First-principles data

## Ca2CrN3 [P-1, #2]
r2SCAN results
unit cell volume: 162.8 Å³
number of atoms in the cell: 12

## TcClF3 [P63/m]
r2SCAN+rVV10 results
unit cell volume: 506.7 Å³
number of formula units Z: 6

## half-Heusler LuPdSb [F-43m, #216]
LAK results
unit cell volume (Z = 4): 285.7 Å³

## WP2 (tungsten diphosphide) [I4/mcm, #140]
SevenNet-l3i5 (machine-learned potential) results
unit cell volume: 175.7 Å³
number of formula units Z: 4
volume per atom: 14.64 Å³

## AcCuOS [P4/nmm, #129]
r2SCAN results
unit cell volume: 145.3 Å³
number of atoms in the cell: 8

## Ag8Si3GeS12 [P1, #1]
SevenNet-l3i5 (machine-learned potential) results
unit cell volume (24 atoms): 537.6 Å³

## Cd5SeTe4 [I-4m2, #119]
r2SCAN results
unit cell volume (20 atoms): 678.2 Å³

## Rb2SmScTe4 [R-3m]
PBEsol results
unit cell volume (hexagonal axes, 24 atoms): 839.0 Å³

## Bi4Sb4S6TeSe5 [Pm, #6]
PBE+D3(BJ) results
unit cell volume (20 atoms): 526.5 Å³

## Al2PBi [R-3m, #166]
SevenNet-l3i5 (machine-learned potential) results
unit cell volume (hexagonal axes): 256.8 Å³
number of atoms in the cell: 12

## TaMoGe2Si2 [C2/m]
r2SCAN results
unit cell volume (12 atoms): 177.0 Å³

## BaPtZnGa2 [I-4m2, #119]
r2SCAN results
unit cell volume: 219.1 Å³
number of atoms in the cell: 10
volume per atom: 21.91 Å³

## Mn3FeNi12 [P4/mmm, #123]
MEAM (force field) results
unit cell volume (16 atoms): 180.4 Å³

## CaGeAs2 [I-42d, #122]
OFR2 results
unit cell volume: 397.4 Å³
number of formula units Z: 4

## Ca8SbAs5 [I-4, #82]
r2SCAN+rVV10 results
unit cell volume: 723.5 Å³
number of atoms in the cell: 28
volume per atom: 25.84 Å³

## Hf6RhAl2 [P-62m]
r2SCAN results
unit cell volume (Z = 1): 179.4 Å³
volume per atom: 19.93 Å³

## InGa2AlO6 [C2/c, #15]
r2SCAN+rVV10 results
unit cell volume: 437.2 Å³
number of formula units Z: 4

## Gd2N [R-3m, #166]
MACE-MPA-0 (machine-learned potential) results
unit cell volume (hexagonal axes, 9 atoms): 194.5 Å³

## Mo2CoNiSi2 [F-43m, #216]
r2SCAN results
unit cell volume (Z = 16): 1353 Å³

## BaAuSi [P63/mmc]
r2SCAN results
unit cell volume: 163.3 Å³
number of formula units Z: 2
volume per atom: 27.21 Å³

## Li2ZrMoO4 [P-6m2]
PBEsol results
unit cell volume: 78.47 Å³
number of formula units Z: 1

## AuMgBi [R-3m, #166]
r2SCAN results
unit cell volume (hexagonal axes): 450.6 Å³
number of atoms in the cell: 18

## BaCu2O2 [Pna21, #33]
r2SCAN results
unit cell volume: 383.4 Å³
number of formula units Z: 4

## Na2PuZr2Se6 [C2/m, #12]
r2SCAN+rVV10 results
unit cell volume (Z = 2): 562.8 Å³